| formula | symmetry | case | method | remark | result |
|---|---|---|---|---|---|
| orthorhombic CrNb5 | No. 65 | -2.4% biaxial strain in the (010) plane | r²SCAN | - | average DOS within approximately ±0.2 eV of the Fermi level 1.253 states/eV per atom; strain-induced change in total energy 7.803 meV atom⁻¹; ⟨σ_∥⟩ (tension positive) -2.702 GPa |
| CuIn4SnS8 | R3m | - | r²SCAN | - | ⟨q_Bader⟩(Cu) 0.59 e; ⟨q_Bader⟩(In) 1.41 e; ⟨q_Bader⟩(Sn) 1.39 e; ⟨q_Bader⟩(S) -0.95 e |
| monoclinic W2Nb2O11 | No. 12 | - | r2SCAN+rVV10 | - | elastic shear modulus 56 GPa; modulus of elasticity in tension 140 GPa |
| tetragonal RhSrBaO4 | No. 107 | - | r²SCAN | - | bulk modulus K 128 GPa |
| monoclinic K2CeP2O8 | No. 14 | - | r2SCAN shifted to the HSE06 gap | - | direct absorption edge (α = 1 μm⁻¹) 3.13 eV; calculated E_onset − E_g 0.01 eV; direct absorption edge (α = 10 μm⁻¹) 3.20 eV; direct absorption coefficient at 589 nm 0.00 per μm; ideal solar cell efficiency η (thickness L = 0.5 μm, direct absorption) 3.2 % |
| trigonal Hg3GeTe2F6 | No. 164 | - | HSE | - | calculated electronic band gap 3.35 eV |
| monoclinic CaRb2Br4 | No. 12 | S incorporated on the Br sublattice (next to 2 Ca), 1 in 20 | r2SCAN+D3(BJ)-ATM | doubtful: it includes the strain energy of another functional's geometry | substitution energy 2.71 eV |
| trigonal PdCoIr2Si2 | No. 156 | - | optB88-vdW | - | net magnetic moment μ 0.13 μB/atom |